AlGa5In2P8 [P3m1] / MS0 / unit cell volume: 348.8 Å³ / number of atoms in the cell: 16
strontium disilicide [Pnma] / PET-MAD-S 1.6 (machine-learned potential) / unit cell volume (24 atoms): 618.9 Å³
Ru3MoTi4 [P4/mmm] / BEEF-vdW / unit cell volume: 120.0 Å³ / number of formula units Z: 1
CuLaBaSi3 [Fmmm] / r²SCAN / unit cell volume: 1111 Å³ / number of formula units Z: 8